1. alpha-SnO (P4/nmm): revPBE+D3 volume of the unit cell (4 atoms) 68.68 Å³, volume per atom 17.17 Å³
2. C2H14F4O5TeZr (P-1): rVV10 volume of the unit cell 539.2 Å³, number of atoms in the cell 54